DFT results

| Formula | Symmetry | Functional | Remark | Result |
|---|---|---|---|---|
| Mn3Ga | No. 187 | DFT-PBEsol | another spin order may be lower | total spin moment per formula unit 1.34 μB |
| Zn2Al3CrS8 | No. 166 | r2SCAN+rVV10 | another spin order may be lower | total magnetic moment 3.00 μB/formula unit |